Computed values

We ran r²SCAN on Al7C3N3 [P6_3mc, hexagonal] and found that its absorption cross section per unit volume of a small sphere in water from 400 to 700 nm is 1.7 μm²/μm³ and its absorption cross section per unit volume of a small sphere in water from 700 to 1350 nm is 1.0 μm²/μm³. We ran r²SCAN on Ti2AuN [P6_3/mmc, hexagonal] and found that its absorption cross section per unit volume of a small sphere in water from 400 to 700 nm is 16 μm²/μm³ and its absorption cross section per unit volume of a small sphere in water from 700 to 1350 nm is 4.6 μm²/μm³. When Pd3Ag3Au2 [Immm, orthorhombic] is calculated with r²SCAN, the absorption cross section per unit volume of a small sphere in water from 400 to 700 nm is 22 μm²/μm³ and the absorption cross section per unit volume of a small sphere in water from 700 to 1350 nm is 5.0 μm²/μm³. When Sc4P3S [Cmmm, orthorhombic] is calculated with r²SCAN, the absorption cross section per unit volume of a small sphere in water from 400 to 700 nm is 12 μm²/μm³ and the absorption cross section per unit volume of a small sphere in water from 700 to 1350 nm is 11 μm²/μm³. When La2InAl [Imm2] is calculated with r²SCAN, the absorption cross section per unit volume of a small sphere in water from 400 to 700 nm is 16 μm²/μm³ and the absorption cross section per unit volume of a small sphere in water from 700 to 1350 nm is 4.2 μm²/μm³. When Sc5Sb [Cmmm, orthorhombic] is calculated with r²SCAN, the absorption cross section per unit volume of a small sphere in water from 400 to 700 nm is 20 μm²/μm³ and the absorption cross section per unit volume of a small sphere in water from 700 to 1350 nm is 7.5 μm²/μm³. We ran r²SCAN on Ba2Zn4In3Ga [P-4m2, tetragonal] and found that its absorption cross section per unit volume of a small sphere in water from 400 to 700 nm is 17 μm²/μm³ and its absorption cross section per unit volume of a small sphere in water from 700 to 1350 nm is 6.4 μm²/μm³. When ZrPdZn [Immm] is calculated with r²SCAN, the absorption cross section per unit volume of a small sphere in water from 400 to 700 nm is 14 μm²/μm³ and the absorption cross section per unit volume of a small sphere in water from 700 to 1350 nm is 4.6 μm²/μm³. We ran r²SCAN on SrIr6In6 [Immm] and found that its absorption cross section per unit volume of a small sphere in water from 400 to 700 nm is 21 μm²/μm³ and its absorption cross section per unit volume of a small sphere in water from 700 to 1350 nm is 5.4 μm²/μm³. We ran r²SCAN on LaCu4 [I4/mmm, tetragonal] and found that its absorption cross section per unit volume of a small sphere in water from 400 to 700 nm is 20 μm²/μm³ and its absorption cross section per unit volume of a small sphere in water from 700 to 1350 nm is 4.6 μm²/μm³. We ran r²SCAN on SrCaAu2Al2 [P-3m1, trigonal] and found that its absorption cross section per unit volume of a small sphere in water from 400 to 700 nm is 38 μm²/μm³ and its absorption cross section per unit volume of a small sphere in water from 700 to 1350 nm is 4.9 μm²/μm³. We ran r²SCAN on RhPt8Ga6 [R-3, rhombohedral] and found that its absorption cross section per unit volume of a small sphere in water from 400 to 700 nm is 18 μm²/μm³ and its absorption cross section per unit volume of a small sphere in water from 700 to 1350 nm is 5.4 μm²/μm³. We ran r²SCAN on CaLaAg3 [Cmcm, orthorhombic] and found that its absorption cross section per unit volume of a small sphere in water from 400 to 700 nm is 41 μm²/μm³ and its absorption cross section per unit volume of a small sphere in water from 700 to 1350 nm is 4.5 μm²/μm³. We ran r²SCAN on CaCo2SiC [Cmcm] and found that its absorption cross section per unit volume of a small sphere in water from 400 to 700 nm is 14 μm²/μm³ and its absorption cross section per unit volume of a small sphere in water from 700 to 1350 nm is 6.3 μm²/μm³. When Fe2Pd3Pt [Cmmm, orthorhombic] is calculated with r²SCAN, the absorption cross section per unit volume of a small sphere in water from 400 to 700 nm is 12 μm²/μm³ and the absorption cross section per unit volume of a small sphere in water from 700 to 1350 nm is 3.9 μm²/μm³. We ran r²SCAN on ScCu2Zn9 [P6/mmm, hexagonal] and found that its absorption cross section per unit volume of a small sphere in water from 400 to 700 nm is 10 μm²/μm³ and its absorption cross section per unit volume of a small sphere in water from 700 to 1350 nm is 3.5 μm²/μm³. We ran r²SCAN on CaRh4P2 [P4_2/mnm, tetragonal] and found that its absorption cross section per unit volume of a small sphere in water from 400 to 700 nm is 16 μm²/μm³ and its absorption cross section per unit volume of a small sphere in water from 700 to 1350 nm is 4.2 μm²/μm³. When Y6As5Se [C2/m, monoclinic] is calculated with r²SCAN, the absorption cross section per unit volume of a small sphere in water from 400 to 700 nm is 10 μm²/μm³ and the absorption cross section per unit volume of a small sphere in water from 700 to 1350 nm is 4.3 μm²/μm³. When ScMgHf [P4/nmm, tetragonal] is calculated with r²SCAN, the absorption cross section per unit volume of a small sphere in water from 400 to 700 nm is 19 μm²/μm³ and the absorption cross section per unit volume of a small sphere in water from 700 to 1350 nm is 4.6 μm²/μm³. We ran r²SCAN on CoNi [P-3m1, trigonal] and found that its absorption cross section per unit volume of a small sphere in water from 400 to 700 nm is 11 μm²/μm³ and its absorption cross section per unit volume of a small sphere in water from 700 to 1350 nm is 3.5 μm²/μm³. We ran r²SCAN+U on CuCr2WO8 [Cmmm, orthorhombic] and found that its absorption cross section per unit volume of a small sphere in water from 400 to 700 nm is 6.5 μm²/μm³ and its absorption cross section per unit volume of a small sphere in water from 700 to 1350 nm is 7.5 μm²/μm³. When Ag14InBi [P4/mmm] is calculated with r²SCAN, the absorption cross section per unit volume of a small sphere in water from 400 to 700 nm is 23 μm²/μm³ and the absorption cross section per unit volume of a small sphere in water from 700 to 1350 nm is 2.2 μm²/μm³. When La2NiAuC [P4/mmm, tetragonal] is calculated with r²SCAN, the absorption cross section per unit volume of a small sphere in water from 400 to 700 nm is 27 μm²/μm³ and the absorption cross section per unit volume of a small sphere in water from 700 to 1350 nm is 8.1 μm²/μm³. When Ba2PdAl4Si3 [P-4m2, tetragonal] is calculated with r²SCAN, the absorption cross section per unit volume of a small sphere in water from 400 to 700 nm is 14 μm²/μm³ and the absorption cross section per unit volume of a small sphere in water from 700 to 1350 nm is 5.5 μm²/μm³. When Au8Ga2Sn [C2/m, monoclinic] is calculated with r²SCAN, the absorption cross section per unit volume of a small sphere in water from 400 to 700 nm is 17 μm²/μm³ and the absorption cross section per unit volume of a small sphere in water from 700 to 1350 nm is 2.8 μm²/μm³. When BaPd2SnSb [P2_1/m, monoclinic] is calculated with r²SCAN, the absorption cross section per unit volume of a small sphere in water from 400 to 700 nm is 32 μm²/μm³ and the absorption cross section per unit volume of a small sphere in water from 700 to 1350 nm is 6.5 μm²/μm³. When SrMg2Si [P4/nmm, tetragonal] is calculated with r²SCAN, the absorption cross section per unit volume of a small sphere in water from 400 to 700 nm is 13 μm²/μm³ and the absorption cross section per unit volume of a small sphere in water from 700 to 1350 nm is 6.8 μm²/μm³. We ran r²SCAN on CaYPd4Ge2 [P-6m2, hexagonal] and found that its absorption cross section per unit volume of a small sphere in water from 400 to 700 nm is 28 μm²/μm³ and its absorption cross section per unit volume of a small sphere in water from 700 to 1350 nm is 7.8 μm²/μm³. When AgAu6Zn2 [C2/m, monoclinic] is calculated with r²SCAN, the absorption cross section per unit volume of a small sphere in water from 400 to 700 nm is 29 μm²/μm³ and the absorption cross section per unit volume of a small sphere in water from 700 to 1350 nm is 1.3 μm²/μm³. When L12-ordered AgAu3 is calculated with r²SCAN, the absorption cross section per unit volume of a small sphere in water from 400 to 700 nm is 34 μm²/μm³ and the absorption cross section per unit volume of a small sphere in water from 700 to 1350 nm is 0.74 μm²/μm³. When Ni4Cu [Immm] is calculated with r²SCAN, the absorption cross section per unit volume of a small sphere in water from 400 to 700 nm is 16 μm²/μm³ and the absorption cross section per unit volume of a small sphere in water from 700 to 1350 nm is 3.4 μm²/μm³. We ran r²SCAN on Sc3Ag2Ga4 [C2/m] and found that its absorption cross section per unit volume of a small sphere in water from 400 to 700 nm is 15 μm²/μm³ and its absorption cross section per unit volume of a small sphere in water from 700 to 1350 nm is 4.8 μm²/μm³.